At the HISS+SOC level, the (10-10) surface of ThNiAl (P-62m) (18.0 Å film) shows a work function of 3.04 eV. At the DFT (r2SCAN) level, the (10-10) SrAu$_4$CuGa$_2$ surface (R-3m) (3.8 Å film) (remark: doubtful) shows a work function of 4.23 eV. At the DFT (r2SCAN) level, the (331) fluorite-type AuGa$_2$ surface shows a work function of 4.44 eV. According to DFT (r2SCAN), the (11-20) MgNi$_4$P$_2$ surface (R-3m) (9.4 Å film) has a work function of 4.70 eV. According to DFT (r2SCAN), the (100) Ta$_3$Zn$_2$N surface (P4$_1$32) (terminated by half a plane of TaN over Zn) has a work function of 4.12 eV. According to DFT (r2SCAN), the (100) SrMg$_4$Ag$_2$ surface (P4$_2$/mnm) (terminated by Mg over Mg and Ag) has a work function of 3.45 eV. According to r2SCAN+rVV10, the (010) VTe$_3$ surface (Cmcm) has a work function of 5.00 eV. At the DFT (r2SCAN) level, the (001) SrPd$_2$Si$_2$ surface (I4/mmm) (terminated by half a plane of Sr over Si) shows a work function of 1.62 eV. According to DFT (r2SCAN), the (110) TaH surface (Cccm) (terminated by Ta over TaH$_2$) has a work function of 4.27 eV. According to r2SCAN+rVV10, the (111) La$_2$In$_3$Bi$_3$ surface (Pmmm) has a work function of 3.65 eV. According to DFT-PBEsol, the (203) surface of TiVTc4 (P4/mmm) has a work function of 4.16 eV. At the DFT (r2SCAN) level, the (211) La$_3$Tl surface (Pm-3m) shows a work function of 2.95 eV. According to DFT (r2SCAN), the (001) Hf$_2$Ag surface (I4/mmm) (terminated by half a plane of Ag over Hf) has a work function of 4.18 eV. At the DFT (r2SCAN) level, the (10-14) surface of Ta4CN3 (P63/mmc) shows a work function of 3.86 eV. At the WC level, the (10-10) surface of HfMoAs (P-62m) (6.1 Å film) shows a work function of 3.80 eV. At the hybrid DFT (HSE06) level, a slab model of the (110) surface of YAlSi (about 7 Å thick (on the ordered crystal's own axes), with Cd for the outermost Al) shows a work function of 3.91 eV.